r2SCAN gives LaPt2As [I-42d] a conventional cell volume (Z = 4) of 394.4 Å³ and a volume per atom of 24.65 Å³. MACE-MPA-0 (machine-learned potential) gives YOH [#70] a conventional cell volume (Z = 16) of 680.5 Å³. r2SCAN predicts that CuInGeS₄ [#82] has a conventional cell volume of 313.5 Å³ and a number of atoms in the cell of 14. r²SCAN+D3(BJ) predicts that HfZr₃S₈ [#166] has a conventional cell volume (hexagonal axes) of 831.3 Å³ and a number of formula units Z of 3. r2SCAN predicts that YScGa2O6 [P-3] has a conventional cell volume (Z = 3) of 348.4 Å³. r2SCAN gives Sr5PtC2S2 [Cm] a conventional cell volume (Z = 6) of 1696 Å³. r2SCAN gives Ge₄RuP₄ [#1] a conventional cell volume of 163.1 Å³ and a number of formula units Z of 1. PET-MAD-S 1.6 (machine-learned potential) gives Ag₅Cu₄ [#157] a conventional cell volume of 134.1 Å³ and a number of formula units Z of 1.